We ran r²SCAN+rVV10 on Sr3SnCl8 (space group I4/mmm) and found that its unit-cell volume (Z = 2) is 664.8 Å³.
We ran HSE06 on cubic Pd₂AuSn (space group Fm3̄m, #225) and found that its unit-cell volume (Z = 4) is 268.3 Å³ and its volume per atom is 16.77 Å³.
When Ti5Al3C (space group P63/mcm) is calculated with PBEsol, the unit-cell volume is 267.7 Å³, the number of atoms in the cell is 18 and the volume per atom is 14.87 Å³.
When rhombohedral LaPdO₃ (space group R3̄c, #167) is calculated with r2SCAN, the unit-cell volume (hexagonal axes, Z = 6) is 385.5 Å³ and the volume per atom is 12.85 Å³.
We ran r2SCAN on Y4MgCo (space group F-43m) and found that its unit-cell volume (96 atoms) is 2546 Å³.
We ran r²SCAN+U+rVV10 on NiIrCl5 (space group C2/c) and found that its unit-cell volume (112 atoms) is 2373 Å³ and its volume per atom is 21.19 Å³.
When rhombohedral SrLa₂SnO₆ (space group R3, #146) is calculated with PBEsol, the unit-cell volume (hexagonal axes) is 468.5 Å³ and the number of atoms in the cell is 30.
We ran HSE06+D3 on chalcanthite (CuSO₄·5H₂O) and found that its unit-cell volume (42 atoms) is 354.9 Å³ and its volume per atom is 8.450 Å³.
When cubic Ba₂CdSeO₆ (space group Fm3̄m, #225) is calculated with HSE06, the unit-cell volume (40 atoms) is 542.4 Å³.
We ran PBEsol on orthorhombic WCu₅ (space group Amm2, #38) and found that its unit-cell volume (12 atoms) is 147.7 Å³ and its volume per atom is 12.31 Å³.
We ran PBE on orthorhombic Hf₂SnSiO₈ (space group Cmm2, #35) and found that its unit-cell volume is 274.1 Å³, its number of formula units Z is 2 and its volume per atom is 11.42 Å³.
We ran LDA on cubic Hf₃VC₄ (space group Pm3̄m, #221) and found that its unit-cell volume (8 atoms) is 89.41 Å³.
We ran EAM (force field) on Ti2TaCo3 (space group P4/mmm) (remark: doubtful: it relaxed to a cell whose proportions differ from the given one's by over 8%) and found that its unit-cell volume (6 atoms) is 84.54 Å³.
When rhombohedral RbAuF₆ (space group R3̄, #148) is calculated with HSE06, the unit-cell volume (hexagonal axes) is 407.9 Å³ and the number of atoms in the cell is 24.
We ran PET-OMat-S (machine-learned potential) on NaAuS2 (space group Pmmm) and found that its unit-cell volume (Z = 1) is 93.92 Å³.
When orthorhombic Mg₂Zn₂InNS₄ (space group Pca2₁, #29) is calculated with r2SCAN, the unit-cell volume is 1580 Å³, the number of formula units Z is 8 and the volume per atom is 19.75 Å³.
When tetragonal OsRhAl₂ (space group I4/mmm, #139) is calculated with r2SCAN, the unit-cell volume (16 atoms) is 213.0 Å³ and the volume per atom is 13.31 Å³.
We ran vdW-DF-cx on AuTl2Bi (space group Cmcm) and found that its unit-cell volume is 446.2 Å³, its number of atoms in the cell is 16 and its volume per atom is 27.89 Å³.
When hexagonal Ba₂AgCuP₂ (space group P6̄m2, #187) is calculated with vdW-DF-cx, the unit-cell volume is 144.3 Å³, the number of formula units Z is 1 and the volume per atom is 24.05 Å³.
We ran PBE+U on monoclinic Cu₂NiAs₂O₇ (space group C2/c, #15) and found that its unit-cell volume is 690.7 Å³, its number of formula units Z is 4 and its volume per atom is 14.39 Å³.
When orthorhombic Zr₃RhO (space group Cmcm, #63) is calculated with r2SCAN, the unit-cell volume is 335.8 Å³ and the number of atoms in the cell is 20.
When LuBi3O4Se2 (space group Cm) is calculated with r²SCAN+rVV10, the unit-cell volume is 379.0 Å³ and the number of formula units Z is 2.
When trigonal SrInAl₂As (space group P3m1, #156) is calculated with MACE-MPA-0 (machine-learned potential), the unit-cell volume is 131.9 Å³ and the number of formula units Z is 1.
When tetragonal Cu₂InGaS₄ (space group I4̄, #82) is calculated with HSE06, the unit-cell volume is 324.2 Å³ and the number of formula units Z is 2.